r2SCAN meta-GGA gives Ti₃Nb₃Sb₂ [R32, No. 155] a G-modulus of 48.0 GPa, an elastic modulus (E) of 130 GPa, a Poisson's ratio of 0.36, a volumetric mass density of 7.68 g/cc, a B of 152 GPa and an A^U of 0.60.
r2SCAN meta-GGA gives ZnSiAs2 [R3m] a G-modulus of 36.2 GPa, an elastic modulus (E) of 92.5 GPa, a Poisson's ratio of 0.28, a volumetric mass density of 4.64 g/cc, a B of 69.5 GPa and an A^U of 0.56. In experiments on ZnSiAs2 (chalcopyrite, I-42d), the density is 4.72 g/cm³ (298 K, X-ray).